Computed values

Ba2IrAu in P21/m, #11 was studied in r2SCAN, where its current spin polarization P (majority minus minority) equals 0.00 %, its lowest intraband plasma frequency over all polarization directions equals 2.11 eV, its maximum plasma frequency over all directions equals 2.99 eV, its product of bulk resistivity and electron mean free path equals 27.9 10⁻¹⁶ Ω m², its resistivity–mean free path product along the most favorable axis equals 21.1 10⁻¹⁶ Ω m² and its resistivity times electron mean free path along the axis where the product is largest equals 36.2 10⁻¹⁶ Ω m².